DFT results

r2SCAN+SOC gives electrons in Bi2Sn3Te2S4 in R-3m (remark: The undoped crystal's own electrons and holes change the coefficient by 10 μV/K or more up to 10¹⁹ per cm³ at 300 K, up to 10¹⁹ at 600 K and up to 10²⁰ at 900 K, and the second set's often at heavier doping and lower temperature too. Those values, of which some even have their sign reversed, hang on the gap, and on giving electrons and holes the same relaxation time. r2SCAN usually makes a gap too narrow. HSE06 gives these bands a gap of 0.12 eV) a S at carrier concentration 1e+18 cm⁻³ and T = 300 K of 29 μV/K, a S at carrier concentration 1e+19 cm⁻³ and T = 300 K of -102 μV/K and a S at carrier concentration 1e+20 cm⁻³ and T = 300 K of -37 μV/K.
r2SCAN+SOC predicts that electrons in K2GeSe3 in No. 2 has a S at carrier concentration 1e+18 cm⁻³ and T = 300 K of -577 μV/K, a S at carrier concentration 1e+19 cm⁻³ and T = 300 K of -379 μV/K, a S at carrier concentration 1e+20 cm⁻³ and T = 300 K of -189 μV/K and a S at carrier concentration 1e+21 cm⁻³ and T = 300 K of -52 μV/K.
r2SCAN+SOC gives electrons in Cu2InBSe4 in No. 82 a S at carrier concentration 1e+18 cm⁻³ and T = 300 K of -226 μV/K, a S at carrier concentration 1e+19 cm⁻³ and T = 300 K of -79 μV/K and a S at carrier concentration 1e+20 cm⁻³ and T = 300 K of -29 μV/K.
HSE06+SOC gives holes in zircon-type YAsO4 in No. 141 a S at carrier concentration 1e+18 cm⁻³ and T = 300 K of 724 μV/K, a S at carrier concentration 1e+19 cm⁻³ and T = 300 K of 526 μV/K, a S at carrier concentration 1e+20 cm⁻³ and T = 300 K of 332 μV/K and a S at carrier concentration 1e+21 cm⁻³ and T = 300 K of 168 μV/K.
r2SCAN+SOC predicts that electrons in AgGaTe2 in P-4m2 (remark: The undoped crystal's own electrons and holes change the coefficient by 10 μV/K or more up to 10¹⁸ per cm³ at 300 K, up to 10¹⁹ at 600 K and up to 10¹⁹ at 900 K, and the second set's often at heavier doping and lower temperature too. Those values hang on the gap, and on giving electrons and holes the same relaxation time. r2SCAN usually makes a gap too narrow. HSE06 gives these bands a gap of 0.31 eV) has a S at carrier concentration 1e+18 cm⁻³ and T = 300 K of -137 μV/K, a S at carrier concentration 1e+19 cm⁻³ and T = 300 K of -133 μV/K and a S at carrier concentration 1e+20 cm⁻³ and T = 300 K of -54 μV/K.
HSE06+SOC predicts that electrons in Zn4TeSe2S in No. 121 has a S at carrier concentration 1e+18 cm⁻³ and T = 300 K of -250 μV/K, a S at carrier concentration 1e+19 cm⁻³ and T = 300 K of -91 μV/K and a S at carrier concentration 1e+20 cm⁻³ and T = 300 K of -24 μV/K.
HSE06+SOC gives electrons in AgAlSnTe4 in No. 82 a S at carrier concentration 1e+18 cm⁻³ and T = 300 K of -373 μV/K, a S at carrier concentration 1e+19 cm⁻³ and T = 300 K of -186 μV/K, a S at carrier concentration 1e+20 cm⁻³ and T = 300 K of -58 μV/K and a S at carrier concentration 1e+21 cm⁻³ and T = 300 K of -39 μV/K.
HSE06+SOC predicts that holes in Cu4TiTe4 in No. 121 has a S at carrier concentration 1e+18 cm⁻³ and T = 300 K of 488 μV/K, a S at carrier concentration 1e+19 cm⁻³ and T = 300 K of 294 μV/K, a S at carrier concentration 1e+20 cm⁻³ and T = 300 K of 132 μV/K and a S at carrier concentration 1e+21 cm⁻³ and T = 300 K of 76 μV/K.
HSE06+SOC gives holes in C8H16Au2N8Zn in No. 12 a S at carrier concentration 1e+18 cm⁻³ and T = 300 K of 607 μV/K, a S at carrier concentration 1e+19 cm⁻³ and T = 300 K of 409 μV/K, a S at carrier concentration 1e+20 cm⁻³ and T = 300 K of 210 μV/K and a S at carrier concentration 1e+21 cm⁻³ and T = 300 K of 19 μV/K.
r2SCAN+SOC predicts that holes in MgCd4O5 in No. 82 (remark: The undoped crystal's own electrons and holes change the coefficient by 10 μV/K or more up to 10¹⁸ per cm³ at 600 K and up to 10¹⁹ at 900 K, and the second set's often at heavier doping and lower temperature too. Those values, of which some even have their sign reversed, hang on the gap, and on giving electrons and holes the same relaxation time. r2SCAN usually makes a gap too narrow. HSE06 gives these bands a gap of 1.62 eV) has a S at carrier concentration 1e+18 cm⁻³ and T = 300 K of 697 μV/K, a S at carrier concentration 1e+19 cm⁻³ and T = 300 K of 500 μV/K, a S at carrier concentration 1e+20 cm⁻³ and T = 300 K of 307 μV/K and a S at carrier concentration 1e+21 cm⁻³ and T = 300 K of 138 μV/K.
r2SCAN+SOC gives holes in Li4Ba3Sb4 in Immm (remark: The undoped crystal's own electrons and holes change the coefficient by 10 μV/K or more up to 10²⁰ per cm³ at 300 K, up to 10²⁰ at 600 K and up to 10²⁰ at 900 K, and the second set's often at heavier doping and lower temperature too. Those values, of which some even have their sign reversed, hang on the overlap, and on giving electrons and holes the same relaxation time. r2SCAN can close a real gap. HSE06 gives these bands a gap of 0.02 eV) a S at carrier concentration 1e+18 cm⁻³ and T = 300 K of 3 μV/K, a S at carrier concentration 1e+19 cm⁻³ and T = 300 K of 6 μV/K, a S at carrier concentration 1e+20 cm⁻³ and T = 300 K of 38 μV/K and a S at carrier concentration 1e+21 cm⁻³ and T = 300 K of 20 μV/K.
r2SCAN+SOC gives holes in YZrF7 in No. 4 (remark: The holes are so heavy that they may hop rather than move in bands, which the calculation assumes) a S at carrier concentration 1e+18 cm⁻³ and T = 300 K of 760 μV/K, a S at carrier concentration 1e+19 cm⁻³ and T = 300 K of 561 μV/K, a S at carrier concentration 1e+20 cm⁻³ and T = 300 K of 362 μV/K and a S at carrier concentration 1e+21 cm⁻³ and T = 300 K of 158 μV/K.
HSE06+SOC gives electrons in rooseveltite (BiAsO4) a S at carrier concentration 1e+18 cm⁻³ and T = 300 K of -567 μV/K, a S at carrier concentration 1e+19 cm⁻³ and T = 300 K of -370 μV/K, a S at carrier concentration 1e+20 cm⁻³ and T = 300 K of -186 μV/K and a S at carrier concentration 1e+21 cm⁻³ and T = 300 K of -61 μV/K.
r2SCAN+SOC gives electrons in CsNa2BO3 in No. 59 a S at carrier concentration 1e+18 cm⁻³ and T = 300 K of -387 μV/K, a S at carrier concentration 1e+19 cm⁻³ and T = 300 K of -198 μV/K and a S at carrier concentration 1e+20 cm⁻³ and T = 300 K of -61 μV/K.
r2SCAN+SOC gives electrons in AuGaSe2 in No. 84 a S at carrier concentration 1e+18 cm⁻³ and T = 300 K of -453 μV/K, a S at carrier concentration 1e+19 cm⁻³ and T = 300 K of -261 μV/K, a S at carrier concentration 1e+20 cm⁻³ and T = 300 K of -109 μV/K and a S at carrier concentration 1e+21 cm⁻³ and T = 300 K of -40 μV/K.
HSE06+SOC predicts that holes in BaTeO3 in P21/m has a S at carrier concentration 1e+18 cm⁻³ and T = 300 K of 701 μV/K, a S at carrier concentration 1e+19 cm⁻³ and T = 300 K of 502 μV/K, a S at carrier concentration 1e+20 cm⁻³ and T = 300 K of 304 μV/K and a S at carrier concentration 1e+21 cm⁻³ and T = 300 K of 106 μV/K.
HSE06+SOC predicts that holes in SrBiO3 in C2/c has a S at carrier concentration 1e+18 cm⁻³ and T = 300 K of 675 μV/K, a S at carrier concentration 1e+19 cm⁻³ and T = 300 K of 477 μV/K, a S at carrier concentration 1e+20 cm⁻³ and T = 300 K of 279 μV/K and a S at carrier concentration 1e+21 cm⁻³ and T = 300 K of 84 μV/K.
HSE06+SOC gives electrons in theta-TaN in P-6m2 a S at carrier concentration 1e+18 cm⁻³ and T = 300 K of 0 μV/K, a S at carrier concentration 1e+19 cm⁻³ and T = 300 K of -20 μV/K, a S at carrier concentration 1e+20 cm⁻³ and T = 300 K of -105 μV/K and a S at carrier concentration 1e+21 cm⁻³ and T = 300 K of -38 μV/K.
HSE06+SOC gives electrons in β-BaZn2P2 a S at carrier concentration 1e+18 cm⁻³ and T = 300 K of -368 μV/K, a S at carrier concentration 1e+19 cm⁻³ and T = 300 K of -180 μV/K and a S at carrier concentration 1e+20 cm⁻³ and T = 300 K of -53 μV/K.
HSE06+SOC gives electrons in rock-salt SrO in Fm-3m a S at carrier concentration 1e+18 cm⁻³ and T = 300 K of -515 μV/K, a S at carrier concentration 1e+19 cm⁻³ and T = 300 K of -318 μV/K, a S at carrier concentration 1e+20 cm⁻³ and T = 300 K of -139 μV/K and a S at carrier concentration 1e+21 cm⁻³ and T = 300 K of -36 μV/K.
HSE06+SOC predicts that electrons in Ge3Te2Se in No. 164 has a S at carrier concentration 1e+18 cm⁻³ and T = 300 K of -370 μV/K, a S at carrier concentration 1e+19 cm⁻³ and T = 300 K of -227 μV/K, a S at carrier concentration 1e+20 cm⁻³ and T = 300 K of -142 μV/K and a S at carrier concentration 1e+21 cm⁻³ and T = 300 K of -81 μV/K.
r2SCAN+SOC predicts that holes in LaAsO3 in No. 11 has a S at carrier concentration 1e+18 cm⁻³ and T = 300 K of 602 μV/K, a S at carrier concentration 1e+19 cm⁻³ and T = 300 K of 404 μV/K, a S at carrier concentration 1e+20 cm⁻³ and T = 300 K of 213 μV/K and a S at carrier concentration 1e+21 cm⁻³ and T = 300 K of 81 μV/K.
r2SCAN+SOC predicts that holes in Tl2CdGeTe4 in I-42m (remark: The undoped crystal's own electrons and holes change the coefficient by 10 μV/K or more up to 10¹⁹ per cm³ at 600 K and up to 10¹⁹ at 900 K, and the second set's often at heavier doping and lower temperature too. Those values, of which some even have their sign reversed, hang on the gap, and on giving electrons and holes the same relaxation time. r2SCAN usually makes a gap too narrow. HSE06 gives these bands a gap of 0.59 eV) has a S at carrier concentration 1e+18 cm⁻³ and T = 300 K of 428 μV/K, a S at carrier concentration 1e+19 cm⁻³ and T = 300 K of 234 μV/K, a S at carrier concentration 1e+20 cm⁻³ and T = 300 K of 77 μV/K and a S at carrier concentration 1e+21 cm⁻³ and T = 300 K of 39 μV/K.
r2SCAN+SOC gives electrons in Ba2TaN3 in No. 15 a S at carrier concentration 1e+18 cm⁻³ and T = 300 K of -518 μV/K, a S at carrier concentration 1e+19 cm⁻³ and T = 300 K of -322 μV/K, a S at carrier concentration 1e+20 cm⁻³ and T = 300 K of -141 μV/K and a S at carrier concentration 1e+21 cm⁻³ and T = 300 K of -41 μV/K.